Compound  Symmetry  Method  Result
CuLaRu2V2  Cmcm  r²SCAN+rVV10  unit cell volume (Z = 4) 398.6 Å³
chlorine trifluoride oxide (ClOF3)  P2_1/c  r²SCAN+rVV10  unit cell volume 276.4 Å³; number of atoms in the cell 20
β-magnesium chloride  P-3m1  CHGNet 0.3.0+D3(BJ) (machine-learned potential)  volume of the unit cell (Z = 1) 66.78 Å³; volume per atom 22.26 Å³
antifluorite Li2Te  Fm-3m  optPBE-vdW  conventional cell volume (12 atoms) 278.4 Å³; volume per atom 23.20 Å³
Mg2MnNb2O8  C2/c  HSE  volume of the conventional unit cell (Z = 4) 590.7 Å³
HfCd  P4/nmm  r²SCAN  conventional cell volume (4 atoms) 85.16 Å³; volume per atom 21.29 Å³
L12 Au3Ni  -  SCAN  conventional cell volume 61.37 Å³; number of atoms in the cell 4
KLiO3Ti  Cmcm  r²SCAN  unit-cell volume (Z = 4) 300.2 Å³; volume per atom 12.51 Å³